Simulation summary

crystal  symmetry  case  functional  remark  result
potassium iron bromide KFeBr3  Pnma  -  r2SCAN+U+rVV10  without LO-TO splitting  maximum zone-center phonon frequency (no LO-TO splitting) 239 cm^-1
ordered BaGa2.5Al1.5  P-4m2  -  r2SCAN  -  EFG tensor eigenvalue Vzz for Ba 3.38 ×10²¹ V/m²; (Vxx − Vyy)/Vzz at the Ba site 0.24; Ba NQCC (absolute value) 19.3 MHz; highest Ba NQR frequency 9.74 MHz
CsGa3Th3Te3  P-31m  -  r2SCAN+rVV10  -  atomic volume 33.3 Å3/atom
barium magnesium oxide BaMgO2  P4/nmm  V_O center, site 2a at 0.75 0.25 0, in the growth that favours it most  r2SCAN with HSE06 band edges  further charges may be stable  formation energy (EF = Eg/2) -1.17 eV
intermetallic BaPd3Al2  P6/mmm  -  r2SCAN  -  interband ε2 at 3 eV 5.5; interband ε2 at 5 eV 5.9
intermetallic NbMnRuSn  F-43m  -  r2SCAN  -  E_form -0.18 eV/atom
Cd2SnSiP4  I-4  -  a learned potential, quasi-harmonic to first order, on a structure that the potential relaxed and DFT didn't  -  MLIP-predicted c-axis CTE at 300 K 0.8 ×10⁻⁶ K⁻¹
Sn2S3  R-3m  -  r2SCAN+rVV10  -  bulk modulus B0 36 GPa
La4Rb2O4Te3  I4/mmm  -  r2SCAN  -  net magnetization 0.00 μ_B/atom
Cu2AgIn  Fm-3m  -  r2SCAN  -  electronic DOS at the Fermi energy 0.25 per eV per atom
rubidium plutonium telluride RbPuTe4  P4/nbm  -  r2SCAN+rVV10  -  basal-plane hole effective mass 3.9 mₑ
mercury gold telluride HgAu2Te2  C2/m  -  r2SCAN+rVV10  -  atomic volume 28.9 Å3/atom
tantalum sulfide TaS3  P21/m  p-type transport  HSE06 with spin–orbit coupling  -  peak τ-scaled power factor σS²/τ at 300 K 17 ×10¹⁰ W/(m K² s); peak τ-scaled power factor σS²/τ at 600 K 31 ×10¹⁰ W/(m K² s); peak τ-scaled power factor σS²/τ at 900 K 35 ×10¹⁰ W/(m K² s)
PrBa2SbO6  Fm-3m  electrons as charge carriers  r2SCAN with spin–orbit coupling  -  peak τ-scaled power factor σS²/τ at 300 K 12 ×10¹⁰ W/(m K² s); peak τ-scaled power factor σS²/τ at 600 K 40 ×10¹⁰ W/(m K² s); peak τ-scaled power factor σS²/τ at 900 K 73 ×10¹⁰ W/(m K² s)
strontium lanthanum manganese oxide SrLa2MnO6  C2  -  r2SCAN+U  -  atomic volume 14.6 Å3/atom
intermetallic Zr2Ni4Al3  Cmce  -  r2SCAN  -  dNN(Ni–Al) 2.37 Å; dNN(Zr–Ni) 2.73 Å